Computed values

WTiO4 [Cmmm] / PET-OMAD-S (machine-learned potential) / cell volume: 128.8 Å³ / number of formula units Z: 2 / volume per atom: 10.74 Å³
Mg3Ca [P63/mmc] / r²SCAN / cell volume (8 atoms): 214.9 Å³
LaAu3O4 [#223] / AM05 / cell volume (16 atoms): 230.5 Å³
IrP2 [Fdd2] / r²SCAN / cell volume: 2203 Å³ / number of formula units Z: 48